formula	space group	case	functional	remark	result
SmCH	C2/m	-	r2SCAN meta-GGA	-	unscreened intraband plasma energy 3.25 eV; minimum unscreened plasma energy over polarizations 2.59 eV; lowest plasmon energy ħω_pl 3.44 eV; optical transparency window width ΔE above the plasmon 0.00 eV; −ε′/ε″ (633 nm) 0.31; solar absorptance of an opaque sample 48 %
KNp2Te6	#71	+1% equibiaxial strain in (001)	GGA-PBEsol	-	cell volume per atom 33 Å³/atom
Au5Cu2Sr4	#10	-	r2SCAN meta-GGA	-	density of states at the Fermi level 0.29 per eV per atom
β-FeSi2 (110) with a fcc Au (110) overlayer	-	-	r2SCAN+rVV10	-	shortest distance across the interface 2.34 angstrom; interfacial dipole 0.03 eV
B48LiMn3ScSi8	#6	-	r2SCAN meta-GGA	-	site magnetic moment (max.) 3.81 Bohr magnetons; spontaneous magnetization 0.27 T; abs(P(E_F)) 100 %; FM stabilisation energy against the most favourable competing order 14 meV per magnetic atom
Co4Cu2Ni3Pt3	#139	-	r2SCAN+rVV10	-	net magnetization 0.9 Bohr magnetons per atom
BaF7NiZn	#14	-	r2SCAN+U	-	spontaneous magnetization 0.092 T
C14 Laves phase DyRe2	-	-	r2SCAN meta-GGA	-	maximum ρλ over the transport axes 15.0 ×10⁻¹⁶ Ω m²
CsGaO2	#227	-	DFT-LDA	doubtful: it includes the strain energy of another functional's geometry	heat of formation -2.1 eV per atom
MgGa2GeN4	I-42m	-	r2SCAN meta-GGA	-	specific heat c_v at 298 K 0.470 J g⁻¹ K⁻¹
TeZn	#181	-1.2% equibiaxial strain in (11-20)	HSE06 hybrid DFT	-	softest optical mode frequency at q = 0 (negative if unstable) 50.30 cm-1
P63/mmc ZrNi3(10-10) on Fm-3m Cu(111), fit 2	-	-	r2SCAN+rVV10	-	work of interfacial separation 4.03 J m-2; shortest distance across the interface 2.39 angstrom; work function of ZrNi3 minus that of Cu -0.0542 eV
Al2Ru3Si3	#2	-	r2SCAN with spin–orbit coupling	The undoped crystal's own electrons and holes change the coefficient by 10 μV/K or more up to 10¹⁸ per cm³ at 300 K, up to 10¹⁹ at 600 K and up to 10²⁰ at 900 K, and the second set's often at heavier doping and lower temperature too. Those values hang on the gap, and on giving electrons and holes the same relaxation time. HSE06 gives these bands a gap of 0.60 eV	intrinsic thermopower along the third most conductive direction at 300 K 259 uV/K; intrinsic thermopower along the third most conductive direction at 600 K 204 uV/K; intrinsic thermopower along the third most conductive direction at 900 K 168 uV/K
Cd4S3Se	#7	-	PET-OMat-S (machine-learned potential)	-	total energy with respect to the Pmn21-ordered phase 1.159 meV atom⁻¹
Ag2SiTe4Zn	#82	-	r2SCAN meta-GGA	-	effective mass of electrons 0.11 mₑ
Sr4CaYCu4Co2O14	C2/m	-	r2SCAN+U	-	O 2p orbital occupancy per atom 5.2; normalized first moment of the occupied O 2p projected density of states about E_F -2.56 eV
K5O2Cl	I4/mcm	-	r2SCAN meta-GGA	-	effective mass of electrons 0.51 mₑ
Ag2CdSiTe4	#121	-	r2SCAN+rVV10	-	rms thermal displacement of Ag atoms parallel to c at 298 K 0.193 angstrom; root mean square atomic displacement (Ag, ⊥ c, 298 K) 0.192 angstrom; rms thermal displacement of Cd atoms parallel to c at 298 K 0.172 angstrom; root mean square atomic displacement (Cd, ⊥ c, 298 K) 0.155 angstrom; rms thermal displacement of Si atoms parallel to c at 298 K 0.114 angstrom; root mean square atomic displacement (Si, ⊥ c, 298 K) 0.115 angstrom
FeGe4Ni15	#123	-	r2SCAN meta-GGA	-	density of states at the Fermi level 0.46 per eV per atom
Cl2FGa	#71	-	r2SCAN+rVV10	-	calculated band-gap energy 4.2 eV
half-Heusler GeHfPt	-	uniaxially strained by +3.6% along [001]	PET-OMAD-S (machine-learned potential)	-	softest optical mode frequency at q = 0 (negative if unstable) 158.6 cm-1; average lattice thermal conductivity at 300 K 14.78 W/(m·K); κ_ph(300 K) perpendicular to the c axis 15.02 W/(m·K); c-axis lattice thermal conductivity at 300 K 14.31 W/(m·K); direction-averaged lattice contribution to the thermal conductivity at 300 K with every element isotopically pure 15.12 W/(m·K)
GaHg3I	#1	-	r2SCAN+rVV10	-	heat of formation -0.1 eV per atom
CoCrTa	#74	-	r2SCAN meta-GGA	-	net magnetization 0.0 Bohr magnetons per atom
Mg2ZrPt3	P-3m1	-	r2SCAN meta-GGA	-	cell volume per atom 17 Å³/atom